Task: estimate the HSE06 result for intermetallic MgZr<sub>2</sub>Pt<sub>4</sub>Zn (space group R-3m) (ordering with R-3m symmetry, 50% of pairs unlike) (remark: doubtful: it includes the strain energy of another functional's geometry).
Answer: energy relative to the R-3m order with 100% unlike pairs 32.45 meV/atom